BEEF-vdW gives HfZrMoAu (space group No. 216) a volume per atom of 19.2 Å3/atom.
SevenNet-0+D3(BJ) (machine-learned potential) gives BiSbSi2O7 (space group No. 5) a volume per atom of 13.5 Å3/atom.